Compound; Method; Electron-phonon contribution to the band gap temperature coefficient at 300 K (fixed lattice) [meV/K]; Electron-phonon zero-point renormalization of the band gap (fixed lattice) [meV]; Electron-phonon renormalization of the band gap at 300 K (fixed lattice) [meV]
orthorhombic silver indium sulfide; r2SCAN; -0.15; -72; -91